{"compound": "TiGdO₃", "space_group": "Pnma", "method": "r²SCAN+U", "thermal pressure at 300 K (a) [MPa/K]": 3.9, "thermal pressure at 300 K (b) [MPa/K]": 5.2, "thermal pressure at 300 K (c) [MPa/K]": 5.0}
{"compound": "WC-type NbN", "space_group": "P-6m2", "method": "r2SCAN", "thermal pressure at 300 K (a) [MPa/K]": 4.2, "thermal pressure at 300 K (b) [MPa/K]": 4.2, "thermal pressure at 300 K (c) [MPa/K]": 4.5}